First-principles data

* monoclinic HfTiO₄ in P2₁: PET-OMat-S+D3(BJ) (machine-learned potential) unit cell volume (12 atoms) 126.9 Å³
* triclinic Zn₂P₂S₆ in P-1: r²SCAN+rVV10 unit cell volume 209.9 Å³, number of atoms in the cell 10
* tetragonal RbCuCl₂ in P4/nmm: hybrid DFT (HSE06) unit cell volume (8 atoms) 211.3 Å³, volume per atom 26.42 Å³
* monoclinic C₂H₆TeI₂ in C2/c: r²SCAN+rVV10 unit cell volume (44 atoms) 798.6 Å³, volume per atom 18.15 Å³
* CuAuSeS3 in P21/m: r²SCAN+rVV10 unit cell volume 235.6 Å³, number of atoms in the cell 12
* cubic CuIn₃ in Pm-3m: DFT (r2SCAN) unit cell volume (4 atoms) 86.80 Å³
* rock salt CdTe in Fm-3m: MACE-MPA-0 (machine-learned potential) unit cell volume (8 atoms) 231.9 Å³
* tetragonal WCo₂Zn in P4/mmm: SevenNet-l3i5 (machine-learned potential) (remark: doubtful: it relaxed to a cell whose proportions differ from the given one's by over 8%) unit cell volume 50.38 Å³, number of formula units Z 1
* rhombohedral Ag₂SeP in R-3m: PET-OMAD-S (machine-learned potential) (remark: doubtful: it relaxed to a cell whose proportions differ from the given one's by over 8%) unit cell volume (hexagonal axes) 219.0 Å³, number of formula units Z 3, volume per atom 18.25 Å³
* hexagonal Zr₆Al₂P in P-62m: AM05 unit cell volume (9 atoms) 178.8 Å³, volume per atom 19.87 Å³
* BaSe in P63/mmc: DFT (PBEsol) unit cell volume 139.2 Å³, number of formula units Z 2
* monoclinic Cs₂GeTe₃ in C2/m: r²SCAN+rVV10 unit cell volume (Z = 4) 1056 Å³